Calculated properties

Al1 Hg1 K1 S4 Zn1 (space group C2, No. 5); DFT (PBEsol); mean high-frequency relative permittivity 5.866; static refractive index n(0) averaged over directions 2.422
C1 Fe2 Si2 Tm2 (space group C2/m, No. 12); r2SCAN meta-GGA (remark: With all its spins parallel, the crystal lies 23 meV per spin above this order in r2SCAN, which is far less than in the model. So its spins don't follow the model, and none of these values can be relied on); Weiss constant θ without 4f-electron moments -642 K
Ac1 Cu1 I1 O6 (space group C2, No. 5); r2SCAN meta-GGA; formation energy from the elements -1.47 eV atom⁻¹
phenacite-type trigermanium tetranitride, n-type carriers; HSE06 + SOC; Seebeck coefficient at 300 K and a carrier concentration of 1e+18 cm⁻³ -326 μV/K; Seebeck coefficient at 300 K and a carrier concentration of 1e+19 cm⁻³ -146 μV/K; Seebeck coefficient at 300 K and a carrier concentration of 1e+20 cm⁻³ -39 μV/K
Al1 Ga1 Se6 Zn3 (space group R3, No. 146), Ni substitutional on Zn; r²SCAN with HSE06 band edges; zero-phonon line (ZPL) for hole capture at q = -1 1.83 eV; Franck–Condon shift for hole capture at charge -1 0.23 eV; average phonon energy for hole capture in charge state -1 24 meV; lower bound to the Huang-Rhys S factor for hole capture at a centre in charge state -1 9.4; classical hole capture barrier (q = -1) 2.81 eV; luminescence peak if a centre of charge -1 captures a hole radiatively 1.60 eV
low-temperature dimagnesium nickel tetrahydride, n-type carriers; r²SCAN + SOC; Seebeck coefficient at 300 K and a carrier concentration of 1e+18 cm⁻³ -562 μV/K; Seebeck coefficient at 300 K and a carrier concentration of 1e+19 cm⁻³ -365 μV/K; Seebeck coefficient at 300 K and a carrier concentration of 1e+20 cm⁻³ -176 μV/K; Seebeck coefficient at 300 K and a carrier concentration of 1e+21 cm⁻³ -53 μV/K
CuZn3InS5 (space group P1); r2SCAN meta-GGA (remark: signs depend on the cell's orientation); piezoelectric coefficient e21 0.01 C/m²; piezoelectric coefficient e22 0.00 C/m²; piezoelectric coefficient e23 -0.01 C/m²; piezoelectric coefficient e24 0.00 C/m²; piezoelectric coefficient e25 0.00 C/m²; piezoelectric coefficient e26 -0.11 C/m²
Ag2 B1 Sc1 Se4 (space group I-4, No. 82); HSE06 hybrid DFT; theoretical smallest valence-to-conduction band gap at the same k-point 2.730 eV; mh* (harmonic average over directions) 1.511 m_e